PBEsol+DMFT predicts that the YFeAl4 (001) surface (space group Pmma) (13.3-Å-thick slab) has a γ_el of 10.782 mJ/(mol K²).

r2SCAN+rVV10 predicts that Nb4H3Se2S6 (space group P-6m2) has an energy above hull (E_hull) of 7 meV atom⁻¹, an energy of cohesion of 4.88 eV per atom, a N(E_F) of 0.09 per eV per atom, a band-structure Sommerfeld coefficient γ_band of 3.1 mJ/(mol K²) and a ρ of 4.83 g cm⁻³.

r2SCAN+rVV10 predicts that MgHgSe2 (space group Pmn21) has a vibrational contribution to the entropy at 50 K of 37.2 J/(mol K), a vibrational contribution to the entropy at 100 K of 74.8 J/(mol K), a vibrational contribution to the entropy at 200 K of 130.0 J/(mol K), a vibrational contribution to the entropy at 298 K of 166.8 J/(mol K), a vibrational contribution to the entropy at 600 K of 234.4 J/(mol K) and a vibrational contribution to the entropy at 1000 K of 284.8 J/(mol K).

PBEsol+DMFT gives a film with its surfaces parallel to the (001) planes of ZrTaSi (around 7 Å in thickness, indices relative to the ordered structure's axes, outermost Zr exchanged for Ti) a γ_el of 6.555 mJ/(mol K²).

r2SCAN meta-GGA predicts that Pt2Zn (space group P2/m) has an energy above hull (E_hull) of 0.0 meV atom⁻¹, an energy of cohesion of 4.73 eV per atom, a N(E_F) of 0.48 per eV per atom, a band-structure Sommerfeld coefficient γ_band of 3.36 mJ/(mol K²), a ρ of 17.31 g cm⁻³ and a formation energy with SOC of -0.427 eV per atom.

PBEsol+DMFT predicts that Cr5Ge3 (space group I4/mcm) has a γ_el of 24.896 mJ/(mol K²).

r2SCAN meta-GGA predicts that Ti(CO3)2 (space group P21/c) has a C_V at 50 K of 22.5 J/(mol K), a C_V at 100 K of 55.8 J/(mol K), a C_V at 200 K of 102.6 J/(mol K), a C_V at 298 K of 131.4 J/(mol K), a C_V at 600 K of 181.8 J/(mol K) and a C_V at 1000 K of 205.2 J/(mol K).

r2SCAN+rVV10 predicts that TiSn6F16 (space group C2/c) has a C_V at 50 K of 168 J/(mol K), a C_V at 100 K of 308 J/(mol K), a C_V at 200 K of 451 J/(mol K), a C_V at 298 K of 508 J/(mol K), a C_V at 600 K of 554 J/(mol K) and a C_V at 1000 K of 566 J/(mol K).

r2SCAN meta-GGA predicts that Gd3Co (space group Pnma) has an energy above hull (E_hull) of 26 meV atom⁻¹, an energy of cohesion of 4.21 eV per atom, a N(E_F) of 0.72 per eV per atom, a band-structure Sommerfeld coefficient γ_band of 6.80 mJ/(mol K²) and a ρ of 8.24 g cm⁻³. In the lab, it shows a density of 8.29 g/cm³ (Fe3C type, single crystal, X-ray density, single-crystal X-ray diffraction).

PET-MAD, harmonic, on a structure that the potential relaxed and DFT didn't gives Zn3PtO5 (space group Pbam) a MLIP ratio of the top to the bottom of the first phonon gap (1 if gapless) of 1, a MLIP zero-point energy E_ZPE of 63.7 meV atom⁻¹ and a MLIP vibrational entropy S_vib at 298 K of 183.6 J/(mol K).

PBEsol+DMFT gives VW3 (space group Immm) a γ_el of 4.112 mJ/(mol K²).

PBEsol+DMFT gives D019 Fe3Ga (-3% (0001) biaxial strain, out-of-plane dimension fixed) a γ_el of 67.20 mJ/(mol K²).

PBEsol+DMFT gives CoAu5In2 (space group Pm) a γ_el of 33.104 mJ/(mol K²).

PBEsol+DMFT gives the TiPd3Zn2 (101) surface (space group P4/mmm) (11.0-Å-thick slab) a γ_el of 16.266 mJ/(mol K²).

GGA-PBEsol gives InAl2P3 (space group Imm2) a lowest Γ-point phonon frequency excluding acoustic modes (imaginary reported as negative) of 86.55 cm^-1, a mean linear expansion coefficient α at room temperature of 3.366 ppm/°C, a Grüneisen parameter at room temperature of 0.500, a Cp (300 K) of 128.10 J/(mol K) and an entropy S at T = 298.15 K of 149.46 J/(mol K).

PBEsol+DMFT at 600 K with a fixed double counting gives Ti3CS (space group Cmcm) a spectral weight on magnetic ions normalised to the total at the poorer edge of the DMFT energy gap, assigned 0 if there is no gap or a broad band sets it of 0.00 % and an electronic heat capacity coefficient by DMFT of 6.5 mJ/(mol K²).

r2SCAN meta-GGA predicts that ScPdAuGa (space group F-43m) has an energy above hull (E_hull) of 90 meV atom⁻¹, an energy of cohesion of 4.34 eV per atom, a N(E_F) of 0.46 per eV per atom, a band-structure Sommerfeld coefficient γ_band of 4.32 mJ/(mol K²), a ρ of 10.35 g cm⁻³ and a formation energy with SOC of -0.755 eV per atom.

r2SCAN+U predicts that HgPu2F7 (space group P-1) has an energy above hull (E_hull) of 145 meV atom⁻¹, a N(E_F) of 0.76 per eV per atom, a band-structure Sommerfeld coefficient γ_band of 17.9 mJ/(mol K²), a ρ of 7.06 g cm⁻³ and a DOS(E_F) (with SOC) of 0.78 per eV per atom.

r2SCAN+rVV10 predicts that Tb7RuI12 (space group R-3) has an energy above hull (E_hull) of 3 meV atom⁻¹, a N(E_F) of 0.30 per eV per atom, a band-structure Sommerfeld coefficient γ_band of 14.0 mJ/(mol K²), a ρ of 6.14 g cm⁻³, a net magnetic moment excluding 4f moments of 1.01 μB per formula unit and a formation energy with SOC of -1.407 eV per atom.

r2SCAN meta-GGA predicts that Sr2MgCu3As4 (space group P-4m2) has an energy above hull (E_hull) of 32 meV atom⁻¹, an energy of cohesion of 3.56 eV per atom, a N(E_F) of 0.14 per eV per atom, a band-structure Sommerfeld coefficient γ_band of 3.3 mJ/(mol K²) and a ρ of 5.83 g cm⁻³.

PBEsol+DMFT gives CsCl-type RhIn (space group Pm-3m) (-1.5% biaxial strain parallel to (001)) a γ_el of 1.864 mJ/(mol K²).

r2SCAN meta-GGA predicts that Hf5Zn (space group P4/mmm) has an energy above hull (E_hull) of 49 meV atom⁻¹, an energy of cohesion of 5.60 eV per atom, a N(E_F) of 1.12 per eV per atom, a band-structure Sommerfeld coefficient γ_band of 15.90 mJ/(mol K²), a ρ of 12.62 g cm⁻³ and a formation energy with SOC of -0.054 eV per atom.

PBEsol+DMFT gives MoSn2S2Se4 (space group P3m1) (at 3 GPa) a γ_el of 4.275 mJ/(mol K²).

r2SCAN meta-GGA predicts that Li2Cu2TeO6 (space group C2/m) has a vibrational contribution to the entropy at 50 K of 12 J/(mol K), a vibrational contribution to the entropy at 100 K of 46 J/(mol K), a vibrational contribution to the entropy at 200 K of 129 J/(mol K), a vibrational contribution to the entropy at 298 K of 204 J/(mol K), a vibrational contribution to the entropy at 600 K of 368 J/(mol K) and a vibrational contribution to the entropy at 1000 K of 503 J/(mol K).